Simulation summary

trigonal LiAsTeO6 (P321, trigonal) by r2SCAN+rVV10 → conventional cell volume (Z = 3) 273.0 Å³
MgHfPb2O6 (F-43m) by HSE06 hybrid DFT → conventional cell volume 561.0 Å³, number of atoms in the cell 40, volume per atom 14.03 Å³
tetragonal BaPtZnGe2 (I-4m2, tetragonal) by HSE03+SOC → unit cell volume 214.0 Å³, number of formula units Z 2, volume per atom 21.40 Å³
tetragonal Ru4Ir4Co (I4/mmm, tetragonal) by DFT (PBEsol) → cell volume (Z = 2) 239.8 Å³
tetragonal Sc5SnS4 (I4/m, tetragonal) by DFT (PBEsol) → unit cell volume 371.8 Å³, number of atoms in the cell 20
orthorhombic Y4CoCuS2 (Amm2, orthorhombic) by WC → unit cell volume 325.6 Å³, number of formula units Z 2
monoclinic MnGe7SeTe7 (Cm, monoclinic) by r2SCAN meta-GGA → unit cell volume (32 atoms) 860.9 Å³
hexagonal GeSiC2 (P-6m2, hexagonal) by rev-vdW-DF2 → unit cell volume (4 atoms) 60.25 Å³
triclinic La4TiV2O12 (P1, triclinic) by PBE+U → unit cell volume (19 atoms) 236.9 Å³
CrTiSiN (R3m) by r2SCAN meta-GGA → conventional cell volume (hexagonal axes, 12 atoms) 141.2 Å³, volume per atom 11.77 Å³
orthorhombic Hf2GaGe (Pmma, orthorhombic) by r2SCAN meta-GGA → unit cell volume 146.0 Å³, number of formula units Z 2
trigonal TaV3C2N2 (P3m1, trigonal) by r2SCAN meta-GGA → unit cell volume (Z = 1) 76.56 Å³, volume per atom 9.571 Å³
Y3Sb (P42/n) by r2SCAN+rVV10 → cell volume V (Z = 8) 949.8 Å³
triclinic CuAgAl2S2Te2 (P1, triclinic) by PET-OMat-S (machine-learned potential) → unit cell volume (Z = 1) 195.4 Å³
monoclinic ZnIn2TeS3 (P2/m, monoclinic) by r2SCAN+rVV10 → cell volume 355.3 Å³, number of formula units Z 2
tetragonal YNiSb2 (P4/nmm, tetragonal) by r2SCAN+U → unit-cell volume 178.2 Å³, number of formula units Z 2
tetragonal HgZnPb2Sb4 (I-4, tetragonal) by r2SCAN+rVV10 → unit cell volume (16 atoms) 546.7 Å³
orthorhombic HfScB4 (Immm, orthorhombic) by SevenNet-0 (machine-learned potential) → unit-cell volume 119.9 Å³, number of atoms in the cell 12
orthorhombic Ta2Cd (Fmmm, orthorhombic) by PET-MAD-S 1.6 (machine-learned potential) → conventional cell volume 222.5 Å³, number of formula units Z 4, volume per atom 18.54 Å³
orthorhombic columbium (Fddd, orthorhombic) by GFN1-xTB (tight binding) (remark: doubtful: it relaxed to a cell whose proportions differ from the given one's by over 8%) → conventional cell volume 157.6 Å³, number of atoms in the cell 8
trigonal InGa2Ge3 (P-3m1, trigonal) by r2SCAN meta-GGA → conventional cell volume (Z = 12) 1626 Å³, volume per atom 22.59 Å³
orthorhombic V3GaN (Cmcm, orthorhombic) by optPBE-vdW → unit-cell volume (20 atoms) 241.5 Å³
triclinic Ag2I3Br (P-1, triclinic) by rev-vdW-DF2 → unit-cell volume (12 atoms) 374.5 Å³
KCeAuS3 (Cmcm) by r2SCAN+rVV10 → cell volume (Z = 4) 588.7 Å³
hexagonal Na2Zn2GeSn (P-6m2, hexagonal) by r2SCAN meta-GGA → unit cell volume 127.1 Å³, number of formula units Z 1, volume per atom 21.18 Å³
orthorhombic Gd6Ru2Ga (Immm, orthorhombic) by PBE+U → cell volume (Z = 4) 944.3 Å³, volume per atom 26.23 Å³
tetragonal BaSrNb2O6 (P4/mmm, tetragonal) by r2SCAN meta-GGA → cell volume 134.6 Å³, number of formula units Z 1
Pd4Cd3Al (I4/mmm) by DFT (PBEsol) → unit-cell volume 254.6 Å³, number of formula units Z 2
monoclinic TaV3O8 (C2/m, monoclinic) by DFT (PBE) → unit-cell volume (24 atoms) 254.3 Å³, volume per atom 10.60 Å³
rhombohedral CsBa3SnBi (R3m, rhombohedral) by r2SCAN meta-GGA → unit cell volume (hexagonal axes, Z = 3) 946.8 Å³
inverse Heusler Fe2CoSi (F-43m, cubic) by DFT (PBE) → unit cell volume 176.0 Å³, number of atoms in the cell 16
monoclinic CdPbHg6Se8 (Pm, monoclinic) by DFT (PBEsol) → cell volume 480.1 Å³, number of atoms in the cell 16, volume per atom 30.00 Å³